| Crystal | Space group | Method | Result |
|---|---|---|---|
| SrMg2PtGe | I4mm | r2SCAN | conventional cell volume (Z = 2) 224.7 Å³ |
| AlGa₂Ti₂ | P4/m | r2SCAN | conventional cell volume (10 atoms) 155.4 Å³ |